Computed values

| crystal | symmetry | method | degree of spin polarisation at the Fermi energy [%] |
|---|---|---|---|
| Ag2NiO3 | P-3m1 | r2SCAN+U | 100 |
| SrMn6As4 | P-6m2 | r2SCAN | 98 |
| Rb2Cu3PaCl12 | C2/m | r2SCAN+U+rVV10 | -26 |